Al2InB3SbAs5 (Cm) / DFT (PBEsol) / volume of the unit cell (Z = 2): 468.8 Å³ / volume per atom: 19.53 Å³
D022 Pt3Ta (I4/mmm) / MACE-MPA-0 (machine-learned potential) / cell volume V (8 atoms): 127.1 Å³
Y2LiRbO4 (R-3m) / DFT (r2SCAN) / volume of the unit cell (hexagonal axes): 349.9 Å³ / number of atoms in the cell: 24 / volume per atom: 14.58 Å³
niobium diselenide (Fmm2) / SCAN+rVV10 / volume of the conventional unit cell (12 atoms): 269.7 Å³
barium monosilicide (Cmcm) / HISS / cell volume (Z = 4): 250.5 Å³
1T-tantalum ditelluride (P-3m1) / DFT (LDA) / cell volume V (Z = 1): 75.17 Å³
Au2Al3Zn (Pn-3m) / MACE-MPA-0 (machine-learned potential) / unit-cell volume (Z = 2): 224.5 Å³ / volume per atom: 18.71 Å³
LiO3 (Imm2) / DFT (LDA) / conventional cell volume: 69.29 Å³ / number of formula units Z: 2 / volume per atom: 8.661 Å³
GaAlRh3Fe (I4/mmm) / DFT (PBEsol) / volume of the unit cell (24 atoms): 315.6 Å³ / volume per atom: 13.15 Å³
CuPdSr2As2 (P-6m2) / WC / cell volume V (Z = 1): 135.8 Å³ / volume per atom: 22.64 Å³
Al2InTe3 (C2/m) / r2SCAN+D3(BJ) / cell volume V (Z = 4): 792.5 Å³
fluorite-type copper dialuminide (Fm-3m) / DFT (PBEsol) / volume of the conventional unit cell (Z = 4): 187.8 Å³
tetragonal bismuth oxybromide / optB86b-vdW / conventional cell volume: 127.0 Å³ / number of atoms in the cell: 6 / volume per atom: 21.16 Å³
PtSb (F-43m) / DFT (r2SCAN) / conventional cell volume (Z = 4): 210.7 Å³ / volume per atom: 26.34 Å³
Cs2NpBr6 (Fm-3m) / DFT (r2SCAN) (remark: doubtful: the cell isn't fully relaxed) / conventional cell volume (Z = 4): 1396 Å³
InAlOCl (Pmmn) / DFT (r2SCAN) / conventional cell volume (Z = 2): 168.0 Å³
BaZn2(AsO4)2 (P21/c) / r2SCAN+rVV10 / unit cell volume (Z = 4): 676.0 Å³
Ti2Sr2O5 (Pmmm) / PET-OMat-S (machine-learned potential) / cell volume V: 122.5 Å³ / number of atoms in the cell: 9
Nb3TeBr7 (P3m1) / rev-vdW-DF2 / unit cell volume: 297.1 Å³ / number of formula units Z: 1 / volume per atom: 27.00 Å³
In4S2SeTe3 (Imm2) / BEEF-vdW / unit cell volume: 566.7 Å³ / number of atoms in the cell: 20
URbOCl4 (C2/m) / r2SCAN+rVV10 / unit cell volume: 372.0 Å³ / number of atoms in the cell: 14
Ge3C5 (P-43m) / DFT (PBE) / cell volume (Z = 1): 83.70 Å³
GaNaTe2 (I4/mcm) / PET-OMAD-S+D3(BJ) (machine-learned potential) / volume of the conventional unit cell: 405.6 Å³ / number of formula units Z: 4 / volume per atom: 25.35 Å³
RuNi (P4/mmm) / DFT (PBEsol) / cell volume V (2 atoms): 23.82 Å³